First-principles data

compound	symmetry	theory	volume of the unit cell [Å³]	number of atoms in the cell
GeTiO4	No. 150	SevenNet-l3i5 (machine-learned potential)	243.5	12